crystal  theory  remark  Cahill minimum lattice thermal conductivity at 300 K [W m⁻¹ K⁻¹]  high-temperature k_min from the Cahill model [W m⁻¹ K⁻¹]  longitudinal sound velocity [km s⁻¹]  shear-wave velocity V_S [km s⁻¹]
amorphous C (mass density 2.3 g cm⁻³)  r2SCAN+rVV10  a learned potential made the glass  1.8  3.6  12.5  7.23
amorphous Zr0.73Hf0.27O0.819N0.787  r2SCAN+rVV10  a learned potential made the glass  0.99  1.1  5.62  2.85
amorphous Sb30Ga23Te47  r2SCAN+rVV10  a learned potential made the glass; its conductivities tend to be high  0.29  0.29  2.55  1.43
amorphous Ge22Sb18Se60  r2SCAN+rVV10  a learned potential made the glass; its conductivities tend to be high  0.28  0.28  2.35  1.29
amorphous Si59N41 (at.%, mass density 2.867 g cm⁻³)  r2SCAN+rVV10  a learned potential made the glass  1.4  2.0  9.18  5.26
amorphous Sb24Se76  r2SCAN+rVV10  a learned potential made the glass; its conductivities tend to be high  0.24  0.25  2.10  1.11
amorphous Si77N23 (at.%, mass density 2.402 g cm⁻³)  r2SCAN+rVV10  a learned potential made the glass  1.2  1.5  8.07  4.75
amorphous Si55Ge34Ca11 oxide  r2SCAN+rVV10  a learned potential made the glass  0.91  1.0  4.89  2.93
amorphous (Nb2O5)0.613(HfO2)0.387  r2SCAN+rVV10  a learned potential made the glass  0.83  0.90  4.59  2.47